formula & space group & functional & result \\
\hline
K2SnS6O21 & #147 & DFT (r2SCAN) & K 3p orbital occupancy per atom 6.0; mean energy of the filled potassium 3p states measured from the valence band edge -10.05 eV; Sn 5s orbital occupancy per atom 0.6; mean energy of the filled tin 5s states measured from the valence band edge -9.03 eV; Sn 5p orbital occupancy per atom 1.0; mean energy of the filled tin 5p states measured from the valence band edge -6.76 eV \\
Ca3LaIn4 & P4/mmm & DFT (r2SCAN) & In 5p orbital occupancy per atom 2.5; occupied In 5p band center relative to the Fermi level -1.56 eV \\
Ca2Rh4PtB4 & #69 & DFT (r2SCAN) & Rh 4d orbital occupancy per atom 8.3; occupied Rh 4d band center relative to the Fermi level -3.53 eV; Pt 5d orbital occupancy per atom 8.8; occupied Pt 5d band center relative to the Fermi level -4.58 eV; B 2p orbital occupancy per atom 2.5; occupied B 2p band center relative to the Fermi level -4.24 eV \\
Y3RuIn & Fmmm & DFT (r2SCAN) & In 5p orbital occupancy per atom 2.5; occupied In 5p band center relative to the Fermi level -2.02 eV \\
Rb2VO2F3 & #62 & DFT (r2SCAN) & Rb 4p orbital occupancy per atom 6.0; mean energy of the filled rubidium 4p states measured from the valence band edge -8.27 eV; V 3d orbital occupancy per atom 2.9; mean energy of the filled vanadium 3d states measured from the valence band edge -3.13 eV; O 2p orbital occupancy per atom 4.7; mean energy of the filled oxygen 2p states measured from the valence band edge -1.74 eV \\
Gd3CdAlS7 & #173 & DFT (r2SCAN) & Gd 5d orbital occupancy per atom 1.7; Gd 4f orbital occupancy per atom 7.1; mean energy of the filled gadolinium 4f states measured from the valence band edge -4.46 eV; Cd 4d orbital occupancy per atom 10; mean energy of the filled cadmium 4d states measured from the valence band edge -7.94 eV; Al 3p orbital occupancy per atom 1.6 \\
V2RhPtH & #123 & DFT (r2SCAN) & V 3d orbital occupancy per atom 3.9; occupied V 3d band center relative to the Fermi level -1.99 eV; Rh 4d orbital occupancy per atom 8.3; occupied Rh 4d band center relative to the Fermi level -3.29 eV; Pt 5d orbital occupancy per atom 8.8; occupied Pt 5d band center relative to the Fermi level -4.20 eV \\
In3GeO6 & #36 & DFT (r2SCAN) & In 5s orbital occupancy per atom 0.7; occupied In 5s band center relative to the Fermi level -7.65 eV; In 5p orbital occupancy per atom 0.7; occupied In 5p band center relative to the Fermi level -6.73 eV; Ge 4s orbital occupancy per atom 0.6; occupied Ge 4s band center relative to the Fermi level -10.72 eV \\
Y2Pt8As & #38 & DFT (r2SCAN) & As 4p orbital occupancy per atom 3.5; occupied As 4p band center relative to the Fermi level -5.28 eV \\
Y4Ni2SnGe4 & #12 & DFT (r2SCAN) & Y 4d orbital occupancy per atom 2.2; occupied Y 4d band center relative to the Fermi level -2.64 eV; Ni 3d orbital occupancy per atom 8.9; occupied Ni 3d band center relative to the Fermi level -2.05 eV; Sn 5s orbital occupancy per atom 1.4; occupied Sn 5s band center relative to the Fermi level -7.66 eV \\
Fe7Sb10O18Br8 & #2 & r2SCAN+U+rVV10 & O 2p orbital occupancy per atom 5.1; mean energy of the filled oxygen 2p states measured from the valence band edge -4.12 eV; Br 4p orbital occupancy per atom 5.6; mean energy of the filled bromine 4p states measured from the valence band edge -2.43 eV \\
Ba6Y2W3O18 & #166 & DFT (r2SCAN) & O 2p orbital occupancy per atom 5.0; mean energy of the filled oxygen 2p states measured from the valence band edge -1.96 eV \\
K2PdCl4 (potassium tetrachloropalladate) & #123 & r2SCAN+rVV10 & K 3p orbital occupancy per atom 6.0; mean energy of the filled potassium 3p states measured from the valence band edge -12.03 eV; Pd 4d orbital occupancy per atom 8.8; mean energy of the filled palladium 4d states measured from the valence band edge -1.55 eV; Cl 3p orbital occupancy per atom 5.5; mean energy of the filled chlorine 3p states measured from the valence band edge -2.33 eV \\
Ba4GeAs4 & #137 & r2SCAN+rVV10 & Ba 5p orbital occupancy per atom 6.0; mean energy of the filled barium 5p states measured from the valence band edge -13.26 eV; Ge 4s orbital occupancy per atom 1.3; mean energy of the filled germanium 4s states measured from the valence band edge -9.16 eV; Ge 4p orbital occupancy per atom 2.6; As 4s orbital occupancy per atom 1.7 \\
NiGa & #191 & DFT (r2SCAN) & Ni 3d orbital occupancy per atom 8.8; occupied Ni 3d band center relative to the Fermi level -2.23 eV; Ga 4s orbital occupancy per atom 1.3; occupied Ga 4s band center relative to the Fermi level -6.60 eV; Ga 4p orbital occupancy per atom 2.2; occupied Ga 4p band center relative to the Fermi level -3.76 eV \\
Ti6CSb2 & #139 & DFT (r2SCAN) & Ti 3d orbital occupancy per atom 3.0; occupied Ti 3d band center relative to the Fermi level -1.78 eV; C 2p orbital occupancy per atom 3.4; occupied C 2p band center relative to the Fermi level -3.87 eV; Sb 5s orbital occupancy per atom 1.5; occupied Sb 5s band center relative to the Fermi level -10.78 eV \\
Ni14PtAu & #38 & DFT (r2SCAN) & Ni 3d orbital occupancy per atom 8.8; occupied Ni 3d band center relative to the Fermi level -2.25 eV; Pt 5d orbital occupancy per atom 9.1; occupied Pt 5d band center relative to the Fermi level -4.08 eV; Au 5d orbital occupancy per atom 9.6; occupied Au 5d band center relative to the Fermi level -5.81 eV \\
AgInZrBr6 & #163 & r2SCAN+rVV10 & Br 4p orbital occupancy per atom 5.4; mean energy of the filled bromine 4p states measured from the valence band edge -2.92 eV \\
FrZnVP6O18 & P1 & r2SCAN+U & O 2p orbital occupancy per atom 4.8; mean energy of the filled oxygen 2p states measured from the valence band edge -4.30 eV \\
CaZr4Zn5 & #123 & DFT (r2SCAN) & Zr 4d orbital occupancy per atom 3.6; occupied Zr 4d band center relative to the Fermi level -1.73 eV; Zn 3d orbital occupancy per atom 9.9; occupied Zn 3d band center relative to the Fermi level -7.32 eV \\
YScGeSe & #160 & DFT (r2SCAN) & Y 4d orbital occupancy per atom 2.0; Sc 3d orbital occupancy per atom 1.7; occupied Sc 3d band center relative to the Fermi level -2.11 eV; Ge 4s orbital occupancy per atom 1.4; occupied Ge 4s band center relative to the Fermi level -7.99 eV; Ge 4p orbital occupancy per atom 3.3 \\
PbBi6PtI12 & R-3 & r2SCAN+rVV10 & Pb 6s orbital occupancy per atom 2.0; mean energy of the filled lead 6s states measured from the valence band edge -7.98 eV; Pb 6p orbital occupancy per atom 1.6; Bi 6s orbital occupancy per atom 2.0; mean energy of the filled bismuth 6s states measured from the valence band edge -10.86 eV; Bi 6p orbital occupancy per atom 2.6 \\
SrIrPdIn2 & P4/nmm & DFT (r2SCAN) & In 5p orbital occupancy per atom 2.1; occupied In 5p band center relative to the Fermi level -2.83 eV \\
La2MgPd4Zn3 & #115 & DFT (r2SCAN) & Zn 3d orbital occupancy per atom 10; occupied Zn 3d band center relative to the Fermi level -7.35 eV \\
Ag3InF8 & #1 & DFT (r2SCAN) & F 2p orbital occupancy per atom 5.6; mean energy of the filled fluorine 2p states measured from the valence band edge -3.58 eV \\
Co3Zn5 & Fmmm & DFT (r2SCAN) & Co 3d orbital occupancy per atom 8.0; occupied Co 3d band center relative to the Fermi level -2.40 eV; Zn 3d orbital occupancy per atom 10; occupied Zn 3d band center relative to the Fermi level -7.85 eV \\
TlSO3Cl & #166 & DFT (r2SCAN) & Cl 3p orbital occupancy per atom 5.3; mean energy of the filled chlorine 3p states measured from the valence band edge -1.37 eV; O 2p orbital occupancy per atom 4.8; mean energy of the filled oxygen 2p states measured from the valence band edge -2.59 eV \\
Sc2Zn3Al3 & Amm2 & DFT (r2SCAN) & Sc 3d orbital occupancy per atom 2.3; occupied Sc 3d band center relative to the Fermi level -1.78 eV; Zn 3d orbital occupancy per atom 9.9; occupied Zn 3d band center relative to the Fermi level -7.50 eV; Al 3p orbital occupancy per atom 2.6; occupied Al 3p band center relative to the Fermi level -3.44 eV \\
CeNiGa6 & #123 & DFT (r2SCAN) & Ga 4s orbital occupancy per atom 1.0; occupied Ga 4s band center relative to the Fermi level -7.07 eV; Ga 4p orbital occupancy per atom 2.1; occupied Ga 4p band center relative to the Fermi level -3.85 eV \\
AgMn(SeO4)2 & #2 & DFT (r2SCAN) & Ag 4d orbital occupancy per atom 10; mean energy of the filled silver 4d states measured from the valence band edge -1.56 eV; Mn 3d orbital occupancy per atom 4.9; mean energy of the filled manganese 3d states measured from the valence band edge -3.11 eV; Se 4p orbital occupancy per atom 1.4; mean energy of the filled selenium 4p states measured from the valence band edge -6.69 eV \\
Tl2SnGeBr6 & #14 & r2SCAN+rVV10 & Tl 6s orbital occupancy per atom 2.0; mean energy of the filled thallium 6s states measured from the valence band edge -4.83 eV; Tl 6p orbital occupancy per atom 0.8; Sn 5s orbital occupancy per atom 1.9; mean energy of the filled tin 5s states measured from the valence band edge -5.91 eV; Sn 5p orbital occupancy per atom 1.5 \\
Ca4In3Si & Pmm2 & DFT (r2SCAN) & In 5s orbital occupancy per atom 1.4; occupied In 5s band center relative to the Fermi level -5.32 eV; In 5p orbital occupancy per atom 2.9; occupied In 5p band center relative to the Fermi level -1.63 eV; Si 3p orbital occupancy per atom 3.7; occupied Si 3p band center relative to the Fermi level -1.76 eV \\